First-principles data

When IrRh2Ga3 (#123) is calculated with HSE06, the unit cell volume is 81.53 Å³ and the number of atoms in the cell is 6.
We ran PBEsol on TiAg2Al (#225) and found that its conventional cell volume is 257.8 Å³ and its number of formula units Z is 4.
We ran rVV10 on SnGeO4 (#65) and found that its volume of the unit cell is 135.2 Å³, its number of formula units Z is 2 and its volume per atom is 11.27 Å³.
We ran vdW-DF3-opt2 on UAs2 (P4/nmm) and found that its cell volume (6 atoms) is 125.1 Å³.
When ordered Zr0.5Ti0.5C (#59) is calculated with MACE-MPA-0 (machine-learned potential), the conventional cell volume (8 atoms) is 94.68 Å³ and the volume per atom is 11.84 Å³.
We ran MS1 on Mo3Rh2Cu3 (#155) and found that its unit cell volume (hexagonal axes) is 329.9 Å³, its number of formula units Z is 3 and its volume per atom is 13.74 Å³.
When ScHfRh2 (#225) is calculated with r2SCAN, the unit cell volume (Z = 4) is 270.6 Å³.
We ran PET-OMat-S (machine-learned potential) on Li4Mn3NiO8 (#166) (remark: not the ground state) and found that its volume of the unit cell (hexagonal axes, Z = 3) is 441.7 Å³ and its volume per atom is 9.203 Å³.
When K2MnI6 (#14) is calculated with PBE, the unit cell volume is 732.6 Å³ and the number of formula units Z is 2.
When Ta2Al3Co3 (#21) is calculated with r2SCAN (remark: doubtful), the volume of the unit cell is 222.9 Å³ and the number of formula units Z is 2.
We ran revTPSS on MgHfN2 (R-3m) and found that its conventional cell volume (hexagonal axes) is 134.3 Å³ and its number of formula units Z is 3.
We ran r2SCAN+rVV10 on Bi2Ge3Se6 (#160) and found that its volume of the conventional unit cell (hexagonal axes, 33 atoms) is 847.4 Å³.
When double perovskite Sr2AlTaO6 is calculated with PBEsol, the cell volume V (40 atoms) is 469.0 Å³.
We ran r2SCAN on YMgBePN4 (#82) and found that its conventional cell volume (16 atoms) is 164.5 Å³.
When BaPdP (#194) is calculated with r2SCAN+SOC, the volume of the unit cell (6 atoms) is 146.4 Å³.
We ran WC on YPdIn (#189) and found that its unit cell volume is 191.6 Å³, its number of atoms in the cell is 9 and its volume per atom is 21.29 Å³.
When HfAg2 (#139) is calculated with r2SCAN, the volume of the unit cell (6 atoms) is 110.5 Å³ and the volume per atom is 18.41 Å³.
We ran PBEsol on Mg3Si2 (P4/mbm) and found that its unit cell volume is 188.9 Å³ and its number of formula units Z is 2.
We ran r2SCAN on Ba3ScBi3 (#12) and found that its cell volume V is 1228 Å³ and its number of atoms in the cell is 28.
When LaNi4B4 (#86) is calculated with PBE, the unit-cell volume (18 atoms) is 199.6 Å³.
When HfTiCrIr (#139) is calculated with optPBE-vdW, the unit cell volume (16 atoms) is 253.5 Å³ and the volume per atom is 15.84 Å³.
We ran PET-MAD-S 1.6+D3(BJ) (machine-learned potential) on Al3P2Sb (#119) and found that its volume of the unit cell (12 atoms) is 274.9 Å³.
When Pt4Co2PdNi (#38) is calculated with PBEsol, the cell volume is 215.5 Å³ and the number of atoms in the cell is 16.
We ran r2SCAN on LaMn2PN (#63) and found that its volume of the conventional unit cell is 311.2 Å³, its number of formula units Z is 4 and its volume per atom is 15.56 Å³.
We ran PET-OMat-S (machine-learned potential) on CdHgZnSe3 (#156) and found that its cell volume V (6 atoms) is 168.2 Å³.
When SrMn2Sb2 (#164) is calculated with r2SCAN, the cell volume V is 141.4 Å³, the number of atoms in the cell is 5 and the volume per atom is 28.28 Å³.
When CaBiO3 (#146) is calculated with r2SCAN, the volume of the conventional unit cell (hexagonal axes) is 446.1 Å³, the number of formula units Z is 6 and the volume per atom is 14.87 Å³.
When Tm2Pt (Pnma) is calculated with PBE, the cell volume is 288.8 Å³, the number of atoms in the cell is 12 and the volume per atom is 24.07 Å³.
When PdS (#194) is calculated with PBE, the unit cell volume (Z = 2) is 65.89 Å³ and the volume per atom is 16.47 Å³.
We ran PET-OMat-S (machine-learned potential) on CSi3 (#63) and found that its unit-cell volume (Z = 4) is 240.5 Å³ and its volume per atom is 15.03 Å³.
We ran r2SCAN+rVV10 on LaCoSb (I41md) and found that its cell volume V (Z = 4) is 281.1 Å³.
We ran PBEsol on In2Al3B3N8 (#6) and found that its volume of the unit cell is 154.3 Å³ and its number of atoms in the cell is 16.